{"compound": "Ti₂BiAgO₆", "space_group": "R3, No. 146", "method": "r²SCAN", "unit cell volume (hexagonal axes, 30 atoms) [Å³]": 358.2}
{"compound": "RbNaO₂H₂", "space_group": "I4/mcm, No. 140", "method": "r²SCAN+rVV10", "volume of the conventional unit cell [Å³]": 305.8, "number of formula units Z": 4}
{"compound": "Sn₂Al₃MnY₃", "space_group": "P6̄2m, No. 189", "method": "r²SCAN", "volume of the unit cell [Å³]": 198.1, "number of formula units Z": 1, "volume per atom [Å³]": 22.01}
{"compound": "AlBP₂", "space_group": "P4̄m2, No. 115", "method": "r²SCAN", "cell volume V [Å³]": 126.6, "number of formula units Z": 2}
{"compound": "InPdMgSb₃", "space_group": "Cm, No. 8", "method": "r²SCAN+rVV10", "cell volume (48 atoms) [Å³]": 1232}
{"compound": "WMoGe2Si2", "space_group": "Amm2", "method": "PBE", "conventional cell volume (12 atoms) [Å³]": 174.2}
{"compound": "TeBiBr", "space_group": "P3m1, No. 156", "method": "rev-vdW-DF2", "conventional cell volume [Å³]": 104.9, "number of formula units Z": 1}
{"compound": "face-centered cubic Pb", "method": "r²SCAN+rVV10", "unit cell volume (4 atoms) [Å³]": 122.0, "volume per atom [Å³]": 30.51}
{"compound": "InLaC", "space_group": "P4/nmm, No. 129", "method": "HSE06", "unit-cell volume (Z = 2) [Å³]": 147.0}
{"compound": "RhCoRu₆Sc₈", "space_group": "Cmmm, No. 65", "method": "PBEsol", "unit-cell volume (32 atoms) [Å³]": 504.3}
{"compound": "Sc3Ga4", "space_group": "Immm", "method": "r²SCAN", "unit cell volume [Å³]": 261.1, "number of atoms in the cell": 14, "volume per atom [Å³]": 18.65}
{"compound": "MoAgK₂F₆", "space_group": "Fm3̄m, No. 225", "method": "r²SCAN+U", "unit cell volume [Å³]": 684.8, "number of atoms in the cell": 40}
{"compound": "SnGa₃Zn₃", "space_group": "P6₃/mmc, No. 194", "method": "r²SCAN", "cell volume (Z = 2) [Å³]": 258.3}
{"compound": "GeC", "space_group": "P6₃/mmc, No. 194", "method": "rev-vdW-DF2", "volume of the unit cell (4 atoms) [Å³]": 42.92, "volume per atom [Å³]": 10.73}
{"compound": "In4AlP4As", "space_group": "I-4m2", "method": "MACE-MPA-0 (machine-learned potential)", "cell volume V [Å³]": 517.2, "number of formula units Z": 2}
{"compound": "CuBa", "space_group": "P6/mmm, No. 191", "method": "r²SCAN", "unit cell volume [Å³]": 147.7, "number of formula units Z": 2}
{"compound": "Pd₂Sc", "space_group": "C2/m, No. 12", "method": "r²SCAN", "conventional cell volume (12 atoms) [Å³]": 196.8}
{"compound": "Cr₂HfN₃", "space_group": "I4/mmm, No. 139", "method": "PET-OMat-S (machine-learned potential)", "unit cell volume (Z = 2) [Å³]": 120.5, "volume per atom [Å³]": 10.04}
{"compound": "PbCdSe₂", "space_group": "P4mm, No. 99", "method": "r²SCAN+rVV10", "unit cell volume (Z = 1) [Å³]": 110.6}
{"compound": "CsCl-type PdMg", "method": "r²SCAN", "unit cell volume [Å³]": 31.46, "number of formula units Z": 1}
{"compound": "HfO2", "space_group": "Pca21", "method": "PBEsol", "unit cell volume (12 atoms) [Å³]": 130.7}
{"compound": "Ni", "space_group": "I4/mmm, No. 139", "method": "MACE-MPA-0 (machine-learned potential)", "unit cell volume (2 atoms) [Å³]": 21.83, "volume per atom [Å³]": 10.92}
{"compound": "BaZrO3", "space_group": "Imma", "method": "SevenNet-l3i5 (machine-learned potential)", "unit cell volume [Å³]": 307.9, "number of formula units Z": 4, "volume per atom [Å³]": 15.40}
{"compound": "Mg₂Gd₂CaSi₃O₁₂", "space_group": "I4₁/acd, No. 142", "method": "r²SCAN", "cell volume V [Å³]": 1784, "number of atoms in the cell": 160}
{"compound": "Ta3C2N", "space_group": "P63mc", "method": "r²SCAN", "volume of the conventional unit cell (Z = 2) [Å³]": 132.8}
{"compound": "Au₅Sr", "space_group": "P6/mmm, No. 191", "method": "r²SCAN+rVV10", "unit cell volume (Z = 1) [Å³]": 125.6}
{"compound": "Ga2AlBP4", "space_group": "Amm2", "method": "r²SCAN", "conventional cell volume (16 atoms) [Å³]": 289.4}
{"compound": "FeMnMo₄B₄", "space_group": "P4/m, No. 83", "method": "SevenNet-l3i5 (machine-learned potential)", "volume of the conventional unit cell (Z = 1) [Å³]": 105.4}
{"compound": "PbBaSi₂O₆", "space_group": "Amm2, No. 38", "method": "PBE", "remark": "doubtful: it relaxed to a cell whose proportions differ from the given one's by over 8%", "unit cell volume [Å³]": 303.9, "number of atoms in the cell": 20, "volume per atom [Å³]": 15.20}
{"compound": "WTi₃", "space_group": "Pm3̄n, No. 223", "method": "r²SCAN+SOC", "volume of the unit cell [Å³]": 132.6, "number of formula units Z": 2}
{"compound": "BaSrZnTeO6", "space_group": "Cm", "method": "r²SCAN", "unit cell volume [Å³]": 261.3, "number of atoms in the cell": 20, "volume per atom [Å³]": 13.06}
{"compound": "TiZrSr₂O₆", "space_group": "P4/mmm, No. 123", "method": "r²SCAN", "volume of the conventional unit cell [Å³]": 131.9, "number of atoms in the cell": 10}